According to DFT (r2SCAN), the Pd-Pt-Al compound Pd2Pt2Al in C2/m (remark: without LO-TO splitting) has a highest zone-center phonon frequency of 233 cm⁻¹.
According to r²SCAN + SOC, holes in the valence band of calcium bismuth scandium oxide Ca2BiScO6 in P2_1/c has a Seebeck coefficient at 600 K (doping 1e+18 per cm³) of 839 μV/K, a Seebeck coefficient at 600 K (doping 1e+19 per cm³) of 641 μV/K, a Seebeck coefficient at 600 K (doping 1e+20 per cm³) of 443 μV/K and a Seebeck coefficient at 600 K (doping 1e+21 per cm³) of 249 μV/K.
At the hybrid DFT (HSE06) level, Zr migration by the interstitial mechanism in GeO2 in P42/mnm (rutile, charge +4) (remark: In r2SCAN a form with the displaced host atom further from the guest, or the host further rearranged, lies up to 0.6 eV below the lowest compact form) shows a migration barrier (in all three dimensions) of 2.03 eV.
At the DFT-PBEsol level, ordered Hf0.75Zr0.25TiPd in I4mm shows a density of states within about 0.4 eV of the Fermi level of 0.744 states/eV per atom and an energy of mixing from ZrTiPd and HfTiPd in the P4/mmm structure of -0.142 meV/atom.
According to DFT (r2SCAN), the Cu-Sn compound Cu7Sn3 in C2/m (+3% axial strain in the [001] direction) has a longest distance from Sn to its first shell of neighbours of 3.056 Å and a mean transverse strain of -1.480 %.
At the DFT (r2SCAN) level, the Zr-Ta-Rh compound ZrTaRh2 in Amm2 shows an electrons per atom (filled shells, Zr 4d) of 2.9, a band centre from the Fermi level (filled shells, Zr 4d) of -2.78 eV, an electrons per atom (filled shells, Ta 5d) of 3.8, a band centre from the Fermi level (filled shells, Ta 5d) of -2.70 eV, an electrons per atom (filled shells, Rh 4d) of 8.2 and a band centre from the Fermi level (filled shells, Rh 4d) of -3.26 eV.
According to DFT (LDA), the Ta-Zn-Ag compound TaZnAg in P4/nmm has a volume of 15.6 Å³ per atom.
According to r²SCAN+rVV10, CrPSe2S2 in C2/m (T = 300 K) has a frequency below which heat is carried in 100 nm grains (50%) of 52 cm-1 and a frequency below which heat is carried in 100 nm grains (90%) of 124 cm-1.
According to r²SCAN+rVV10, amorphous Si38Zr36La26 oxide (remark: a learned potential made the glass; this method failed its lab check; its conductivities tend to be low) has a Allen-Feldman thermal conductivity at 300 K of 0.736 W/(m K) and a thermal diffusivity at 300 K of 0.341 mm²/s.
At the r²SCAN+rVV10 level, C9H10N4S2 in P-1 shows an elastic constant (C11) of 16.9 GPa, an elastic constant (C12) of 7.0 GPa, an elastic constant (C13) of 5.1 GPa, an elastic constant (C22) of 21.2 GPa, an elastic constant (C23) of 13.2 GPa and an elastic constant (C33) of 18.4 GPa.
According to r²SCAN with HSE06 band edges, an Ag_i center in potassium silver oxide KAgO in I4/mmm (at the chemical potential limit most favorable to the defect) has a formation energy with Fermi level in mid gap of 1.46 eV.
According to r²SCAN+rVV10, the barium indium phosphide Ba3In2P4 in C2/c has an elastic constant (C44) of 20.5 GPa, an elastic constant (C55) of 22.6 GPa, an elastic constant (C66) of 25.1 GPa, an elastic constant (C15) of -4.2 GPa, an elastic constant (C25) of 2.1 GPa and an elastic constant (C35) of 9.1 GPa.
At the DFT (r2SCAN) level, the Ca-Rh-Zn compound CaRh2Zn3 in P6/mmm shows a field gradient Vzz (Zn) of 7.67 ×10²¹ V/m², a field gradient's asymmetry (Zn) of 0.19, a quadrupole coupling size (Zn) of 22.6 MHz and a highest NQR line (Zn) of 6.74 MHz.
According to r²SCAN+D3, a-Ge–Si–Te–Se (12 at.% Ge, 18 at.% Si, 39.9 at.% Te and 30.1 at.% Se) (remark: a learned potential made the glass) has a computed gap without tail states of 1.371 eV.
According to DFT (r2SCAN), the niobium boride Nb3B2 in P4/mbm has an elongation of the equilibrium shape of 1, a flatness of the equilibrium shape of 1.039, a share of the equilibrium shape on its main form of face of 36 %, a mean surface energy of the equilibrium shape of 3.13 J/m², a formation energy of a 5 nm particle of -0.404 eV per atom and a sphericity of the equilibrium shape of 0.96.
According to hybrid DFT (HSE06), ordered Hg0.2Zn0.8Te in P2_1 (carriers: both) has a least vertical distance from the holes' band to the next, near its edge, in HSE06 of 0.06 eV and a mean mass of the heavier carrier in HSE06 of 0.44 mₑ.
According to AM05, high-pressure clinoenstatite (MgSiO3) in C2/c (-0.75% biaxial strain in the (001) plane) has an energy relative to the unstrained cell of 0.970 meV/atom and a mean in-plane stress, positive in tension of -1.673 GPa.
At the DFT (r2SCAN) level, the Zr-Pd-Ga compound Zr4Pd7Ga6 in Im-3m shows an elastic constant (C11) of 224 GPa, an elastic constant (C12) of 114 GPa and an elastic constant (C44) of 83.1 GPa.
According to r²SCAN+U, CaCrB3O7 in Cmme has a shear modulus of 124 GPa, a Young's modulus of 307 GPa, a Poisson ratio of 0.24, a density of 3.73 g/cm³, a hydrostatic bulk modulus of 192 GPa and a universal anisotropy index of 0.23.
At the DFT (r2SCAN) level, Cu3GeF8 in C222 shows a log moment slope with log volume of -0.02 and a hydrostatic bulk modulus of 41.0 GPa.
At the DFT (r2SCAN) level, the yttrium ruthenium silicide YRuSi in Pnma shows a plasma frequency of 2.97 eV, a rms Fermi velocity of 2.77 ×10⁵ m/s, a resistivity times mean free path of 16.9 ×10⁻¹⁶ Ω m², a lowest plasma frequency of 2.02 eV, a highest plasma frequency of 3.81 eV and a resistivity times mean free path along best axis of 11.4 ×10⁻¹⁶ Ω m².
At the DFT (r2SCAN) level, the Ca-Pd-Sn compound CaPdSn2 in P2_1/m shows a states at the Fermi level of 0.39 per eV per atom.
According to DFT (r2SCAN), the (11-20) surface of KTlO2 in R-3m (3.4 Å film) has a surface electron affinity of 2.72 eV.
At the hybrid DFT (HSE06) level, Cd2Zn2Se3Te in C2 shows a computed band gap of 1.71 eV.
According to r²SCAN with HSE06 band edges, a V_O center in Al3O3N in R-3m (at the chemical potential limit most favorable to the defect) has a formation energy with Fermi level in mid gap of 1.67 eV.
At the hybrid DFT (HSE06) level, a (201) slab of Pr2Be2GeO7 in P-42_1m (a half layer of O termination above a half layer of O and O, from the bulk band edges) (remark: 4f levels left out) shows a surface ionization energy of 7.05 eV.
At the DFT (r2SCAN) level, the Ag-In compound Ag8In in I4/mmm shows an electrons per atom (filled shells, Ag 4d) of 9.9, a band centre from the Fermi level (filled shells, Ag 4d) of -4.87 eV, an electrons per atom (filled shells, In 5s) of 1.5, a band centre from the Fermi level (filled shells, In 5s) of -5.88 eV, an electrons per atom (filled shells, In 5p) of 2.6 and a band centre from the Fermi level (filled shells, In 5p) of -3.32 eV.
At the rMGGAC level, Al2CS in I-42d shows a mean electron effective mass of 0.33 electron masses.
At the DFT (r2SCAN) level, wurtzite ZnO in P63mc shows a mean linear thermal expansion (1300 K) of 6.0 ppm/K.
According to DFT (r2SCAN), the Sc-Mn-Pd compound ScMn2Pd9 in P4/mmm has a bulk modulus of 161 GPa.
According to r²SCAN+U, Ag2Mn(BO3)2 in R-3 (T = 300 K) has a cubic forces at classical thermal displacements percent of harmonic of 14, a four phonon percent of heat carrying phonons scattering of 15 and a tunnelling percent of conductivity of 10.
According to PET-MAD-S 1.6 (machine-learned potential), In7As3Sb4 in R3 has a formation energy of -0.28 eV per atom.